First-principles data

tetragonal ZnGa2SnP4 (No. 121) | an optimally tuned hybrid with spin-orbit coupling | theoretical bandgap: 2.1 eV
hexagonal Ti3TaAl2N2 (No. 187) | PET-OMat-S (machine-learned potential) | compression modulus: 157 GPa
triclinic IrP2O7 (No. 2) | r2SCAN | convex hull distance ΔE_hull: 0.0 meV/atom | cohesive energy per atom: 5.20 eV per atom | ρ: 4.82 g/cm^3 | formation energy E_f calculated with spin–orbit coupling (SOC): -1.838 eV per atom | binding energy per atom relative to free atoms (SOC included): 5.14 eV per atom
TiN(001)/YPO4(100) interface | r²SCAN+rVV10 with HSE06 band edges | n-type SBH: 2.42 eV
cubic BaZn3Sn4O12 (No. 204), interstitial hydrogen atom (H_{i}) | r²SCAN with HSE06 band edges | (+1/0) CTL above the VBM: 2.95 eV | (+1/0) CTL below the CBM: 0.01 eV
monoclinic HgS2O7 (No. 14) | r2SCAN | electron effective mass: 1.10 mₑ
tetragonal TaMnRu2 (No. 123) | r2SCAN | mean ε2 over 800–2500 nm (interband only, no Drude term): 29
tetragonal Hf3Mn2Pt (No. 123) | r2SCAN | compression modulus: 184 GPa
tetragonal Ti2FeIr2PtAl2 (No. 115) | PBEsol | single-crystal elastic constant C13: 170.6 GPa | single-crystal elastic constant C33: 343.6 GPa | single-crystal elastic constant C44: 122.1 GPa | largest single-site spin moment (m_max): 0.188 μB | Poisson's ratio from the Hill-averaged bulk and shear moduli: 0.285 | longitudinal acoustic velocity (polycrystalline average): 5.689 km/s
rhombohedral Ga7As4Sb3 (No. 146) | r2SCAN | theoretical bandgap: 0.6 eV
orthorhombic MgRu2Al10 (No. 63) | r2SCAN | 450 nm reflectance: 60 % | 550 nm reflectance: 58 % | 633 nm reflectance: 55 % | 650 nm reflectance: 54 %
monoclinic Sn3F8 (No. 14), electrons in the conduction band | HSE06 with spin–orbit coupling | peak relaxation-time-normalized power factor at room temperature: 14 ×10¹⁰ W/(m K² s) | peak relaxation-time-normalized power factor at 600 K: 33 ×10¹⁰ W/(m K² s) | peak relaxation-time-normalized power factor at 900 K: 45 ×10¹⁰ W/(m K² s)
tetragonal CuAmOS (No. 129) | r2SCAN | zz component of the Cu electric-field-gradient tensor in its principal axis system: 0.59 ×10²¹ V/m² | ηQ(Cu): 0.00 | magnitude of CQ(Cu): 3.15 MHz | highest Cu NQR frequency: 1.57 MHz | zz component of the O electric-field-gradient tensor in its principal axis system: -0.14 ×10²¹ V/m² | ηQ(O): 0.00
orthorhombic Cd4SSeTe2 (No. 25) | HSE06 | density of electronic states g(E) within roughly 0.2 eV on either side of the Fermi level: 0.115 states/eV per atom
tetragonal Cu2MgSiSe4 (No. 121) | r²SCAN shifted to the HSE06 gap | long-wavelength refractive index: 2.57 | ion-clamped dielectric constant: 6.62 | n at 589 nm: 2.86 | optical anisotropy Δn in the long-wavelength limit: 0.090 | birefringence (λ = 589 nm): 0.118 | photon energy hν at the 1 per micron onset of direct absorption: 2.07 eV
TlNdS2 (R-3m), Pb on Tl's site | r²SCAN+rVV10 with HSE06 band edges | number of unpaired spins in charge state +1: 0.00 | number of unpaired spins in charge state 0: 1 | number of unpaired spins in charge state -1: 0.00